First-principles data

Task: estimate the r²SCAN+rVV10 result for Ba2SrZn2Ga2 in R-3m.
Answer: energy above the hull (EAH) 24 meV/atom, atomization energy per atom 2.62 eV/atom, total density of states (TDOS) at EF 0.53 per eV per atom, bare Sommerfeld coefficient 8.75 mJ/(mol K²) and D_calc 4.67 g/cm³

Task: estimate the r2SCAN result for Rh3IrPt4 in No. 139.
Answer: energy above the hull (EAH) 50 meV/atom, atomization energy per atom 5.76 eV/atom, total density of states (TDOS) at EF 1.49 per eV per atom, bare Sommerfeld coefficient 28.08 mJ/(mol K²), D_calc 18.28 g/cm³ and formation energy with SOC 0.001 eV/atom

Q: What does r2SCAN give for Ti4Ni2C in No. 227?
A: The energy above the hull (EAH) is 0.0 meV/atom, the atomization energy per atom is 5.66 eV/atom, the total density of states (TDOS) at EF is 0.87 per eV per atom, the bare Sommerfeld coefficient is 14.35 mJ/(mol K²) and the D_calc is 5.83 g/cm³.

Task: estimate the r2SCAN result for TaNb14Au in P4/mmm.
Answer: energy above the hull (EAH) 0.0 meV/atom, atomization energy per atom 6.40 eV/atom, total density of states (TDOS) at EF 0.90 per eV per atom, bare Sommerfeld coefficient 34.1 mJ/(mol K²), D_calc 9.73 g/cm³ and formation energy with SOC -0.065 eV/atom

Task: estimate the r2SCAN result for BaCu2In3 in No. 191.
Answer: energy above the hull (EAH) 112 meV/atom, atomization energy per atom 3.10 eV/atom, total density of states (TDOS) at EF 0.35 per eV per atom, bare Sommerfeld coefficient 5.04 mJ/(mol K²) and D_calc 7.28 g/cm³

Task: estimate the r2SCAN result for Nb4NiGe in No. 124.
Answer: energy above the hull (EAH) 38 meV/atom, atomization energy per atom 6.01 eV/atom, total density of states (TDOS) at EF 0.89 per eV per atom, bare Sommerfeld coefficient 12.66 mJ/(mol K²) and D_calc 8.52 g/cm³

Task: estimate the r2SCAN result for Ni3PtN in No. 221.
Answer: energy above the hull (EAH) 42 meV/atom, atomization energy per atom 4.92 eV/atom, total density of states (TDOS) at EF 1.09 per eV per atom, bare Sommerfeld coefficient 12.85 mJ/(mol K²), D_calc 11.92 g/cm³ and formation energy with SOC -0.027 eV/atom

Q: What does r²SCAN+U give for Sr2NiAsO6 in No. 225?
A: The energy above the hull (EAH) is 164 meV/atom, the total density of states (TDOS) at EF is 0.71 per eV per atom, the bare Sommerfeld coefficient is 16.8 mJ/(mol K²) and the D_calc is 5.81 g/cm³.

Task: estimate the r2SCAN result for Ba2Rh3IrGe4 in No. 115.
Answer: energy above the hull (EAH) 0.0 meV/atom, atomization energy per atom 5.10 eV/atom, total density of states (TDOS) at EF 0.22 per eV per atom, bare Sommerfeld coefficient 5.1 mJ/(mol K²), D_calc 8.29 g/cm³ and formation energy with SOC -0.789 eV/atom

Q: What does r2SCAN give for Y9Mg3C2 in No. 164?
A: The energy above the hull (EAH) is 2 meV/atom, the atomization energy per atom is 4.33 eV/atom, the total density of states (TDOS) at EF is 0.92 per eV per atom, the bare Sommerfeld coefficient is 30.2 mJ/(mol K²) and the D_calc is 3.96 g/cm³.

Q: What does r²SCAN+rVV10 give for Hg2MnTa2Se6 in No. 12?
A: The energy above the hull (EAH) is 106 meV/atom, the atomization energy per atom is 4.06 eV/atom, the total density of states (TDOS) at EF is 0.06 per eV per atom, the bare Sommerfeld coefficient is 1.6 mJ/(mol K²), the D_calc is 7.44 g/cm³ and the formation energy with SOC is -0.609 eV/atom.

Q: What does r2SCAN give for TbIr3B2 in No. 191 (remark: 4f levels left out)?
A: The energy above the hull (EAH) is 8 meV/atom, the total density of states (TDOS) at EF is 0.28 per eV per atom, the bare Sommerfeld coefficient is 3.96 mJ/(mol K²), the D_calc is 15.67 g/cm³ and the formation energy with SOC is -0.748 eV/atom.

Task: estimate the r2SCAN result for CrTi3S6 in No. 148.
Answer: energy above the hull (EAH) 2 meV/atom, atomization energy per atom 5.02 eV/atom, total density of states (TDOS) at EF 0.42 per eV per atom, bare Sommerfeld coefficient 10.0 mJ/(mol K²) and D_calc 3.64 g/cm³
Experiment gives Cr0.3333TiS2 (alloy) a Sommerfeld coefficient of 70 mJ/(mol K²).

Q: What does r2SCAN give for CaIr2Al3 in No. 63?
A: The energy above the hull (EAH) is 50 meV/atom, the atomization energy per atom is 5.34 eV/atom, the total density of states (TDOS) at EF is 0.40 per eV per atom, the bare Sommerfeld coefficient is 5.70 mJ/(mol K²), the D_calc is 7.72 g/cm³ and the formation energy with SOC is -0.806 eV/atom.

Task: estimate the r2SCAN result for Y3Ga4Ge2 in No. 12.
Answer: energy above the hull (EAH) 1 meV/atom, atomization energy per atom 4.25 eV/atom, total density of states (TDOS) at EF 0.26 per eV per atom, bare Sommerfeld coefficient 5.58 mJ/(mol K²) and D_calc 6.14 g/cm³

Q: What does r²SCAN+rVV10 give for CaInBi in Cmcm?
A: The energy above the hull (EAH) is 0.0 meV/atom, the atomization energy per atom is 3.13 eV/atom, the total density of states (TDOS) at EF is 0.06 per eV per atom, the bare Sommerfeld coefficient is 0.42 mJ/(mol K²), the D_calc is 6.27 g/cm³ and the formation energy with SOC is -0.653 eV/atom.

Q: What does r2SCAN give for Y6Ir5Au in No. 71?
A: The energy above the hull (EAH) is 11 meV/atom, the atomization energy per atom is 6.19 eV/atom, the total density of states (TDOS) at EF is 0.41 per eV per atom, the bare Sommerfeld coefficient is 11.5 mJ/(mol K²), the D_calc is 11.48 g/cm³ and the formation energy with SOC is -0.851 eV/atom.

Task: estimate the r2SCAN result for V2RuPt2 in C2/m.
Answer: energy above the hull (EAH) 95 meV/atom, atomization energy per atom 5.85 eV/atom, total density of states (TDOS) at EF 0.71 per eV per atom, bare Sommerfeld coefficient 8.40 mJ/(mol K²), D_calc 13.91 g/cm³ and formation energy with SOC -0.446 eV/atom

Q: What does r2SCAN give for Ti2NbIn in No. 123?
A: The energy above the hull (EAH) is 0.0 meV/atom, the atomization energy per atom is 4.75 eV/atom, the total density of states (TDOS) at EF is 0.87 per eV per atom, the bare Sommerfeld coefficient is 8.16 mJ/(mol K²) and the D_calc is 6.87 g/cm³.

Task: estimate the r2SCAN result for LaIrZn2Al in No. 44.
Answer: energy above the hull (EAH) 106 meV/atom, atomization energy per atom 4.08 eV/atom, total density of states (TDOS) at EF 0.51 per eV per atom, bare Sommerfeld coefficient 6.05 mJ/(mol K²), D_calc 8.41 g/cm³ and formation energy with SOC -0.556 eV/atom

Task: estimate the r2SCAN result for MgTi5Co6 in No. 71.
Answer: energy above the hull (EAH) 0.0 meV/atom, atomization energy per atom 4.80 eV/atom, total density of states (TDOS) at EF 0.35 per eV per atom, bare Sommerfeld coefficient 9.8 mJ/(mol K²) and D_calc 6.41 g/cm³

Q: What does r2SCAN give for La6Zn5In in No. 65?
A: The energy above the hull (EAH) is 20 meV/atom, the atomization energy per atom is 3.15 eV/atom, the total density of states (TDOS) at EF is 1.11 per eV per atom, the bare Sommerfeld coefficient is 31.4 mJ/(mol K²) and the D_calc is 6.47 g/cm³.

Q: What does r2SCAN give for BaNi2Ir in No. 160?
A: The energy above the hull (EAH) is 43 meV/atom, the atomization energy per atom is 4.73 eV/atom, the total density of states (TDOS) at EF is 0.82 per eV per atom, the bare Sommerfeld coefficient is 7.68 mJ/(mol K²), the D_calc is 8.81 g/cm³ and the formation energy with SOC is -0.120 eV/atom.

Q: What does r2SCAN give for VCuZn6 in No. 38?
A: The energy above the hull (EAH) is 68 meV/atom, the atomization energy per atom is 2.20 eV/atom, the total density of states (TDOS) at EF is 0.27 per eV per atom, the bare Sommerfeld coefficient is 5.12 mJ/(mol K²) and the D_calc is 7.63 g/cm³.

Q: What does r2SCAN give for Nb4CoRh5 in No. 2?
A: The energy above the hull (EAH) is 52 meV/atom, the atomization energy per atom is 6.15 eV/atom, the total density of states (TDOS) at EF is 0.72 per eV per atom, the bare Sommerfeld coefficient is 16.9 mJ/(mol K²) and the D_calc is 10.46 g/cm³.

Task: estimate the r2SCAN result for TaNbSi2As2 in P4mm.
Answer: energy above the hull (EAH) 0.0 meV/atom, atomization energy per atom 5.51 eV/atom, total density of states (TDOS) at EF 0.22 per eV per atom, bare Sommerfeld coefficient 3.06 mJ/(mol K²), D_calc 8.23 g/cm³ and formation energy with SOC -0.595 eV/atom

Task: estimate the r2SCAN result for Y2Ni15Ir2 in No. 166.
Answer: energy above the hull (EAH) 43 meV/atom, atomization energy per atom 5.04 eV/atom, total density of states (TDOS) at EF 0.94 per eV per atom, bare Sommerfeld coefficient 42.0 mJ/(mol K²), D_calc 9.95 g/cm³ and formation energy with SOC -0.189 eV/atom

Task: estimate the r2SCAN result for SrCu5Ga2 in Immm.
Answer: energy above the hull (EAH) 128 meV/atom, atomization energy per atom 3.47 eV/atom, total density of states (TDOS) at EF 0.39 per eV per atom, bare Sommerfeld coefficient 7.36 mJ/(mol K²) and D_calc 6.97 g/cm³

Q: What does r2SCAN give for L10 NiCu in P4/mmm?
A: The energy above the hull (EAH) is 80 meV/atom, the atomization energy per atom is 4.19 eV/atom, the total density of states (TDOS) at EF is 0.92 per eV per atom, the bare Sommerfeld coefficient is 4.34 mJ/(mol K²) and the D_calc is 9.32 g/cm³.

Task: estimate the r2SCAN result for V2Rh9Al in No. 123.
Answer: energy above the hull (EAH) 22 meV/atom, atomization energy per atom 5.62 eV/atom, total density of states (TDOS) at EF 0.64 per eV per atom, bare Sommerfeld coefficient 18.1 mJ/(mol K²) and D_calc 10.79 g/cm³

Q: What does r2SCAN give for CrGaAl in No. 131?
A: The energy above the hull (EAH) is 111 meV/atom, the atomization energy per atom is 3.37 eV/atom, the total density of states (TDOS) at EF is 0.48 per eV per atom, the bare Sommerfeld coefficient is 3.42 mJ/(mol K²) and the D_calc is 4.79 g/cm³.

Task: estimate the r2SCAN result for VIr3Al2 in No. 123.
Answer: energy above the hull (EAH) 16 meV/atom, atomization energy per atom 6.42 eV/atom, total density of states (TDOS) at EF 0.28 per eV per atom, bare Sommerfeld coefficient 3.96 mJ/(mol K²), D_calc 13.91 g/cm³ and formation energy with SOC -0.857 eV/atom